Computed values

Zn10Ti19O48 (P2/m)
functional: DFT-HSE06
M$_{tot}$: 0.00 μB per formula unit

orthorhombic Na$_{2}$CuBr$_{4}$ (Cmmm)
functional: DFT-HSE06
remark: another spin order may be lower
total magnetic moment: 1.00 μB per formula unit

MnCoPt2 (Pmmm)
functional: DFT (LDA)
net moment: 0.00 μB/formula unit

Ca2Pt4Ge3 (Cmce)
functional: DFT-r2SCAN
total magnetic moment: 0.00 μB per formula unit